First-principles data

K<sub>2</sub>Cd(SeO<sub>3</sub>)<sub>2</sub> in R-3m, H interstitial defect | r²SCAN with HSE06 band edges (remark: further charges may be stable) | (+/-) thermodynamic transition level above the valence band edge: 3.38 eV | (+/-) thermodynamic transition level below the conduction band edge: 2.09 eV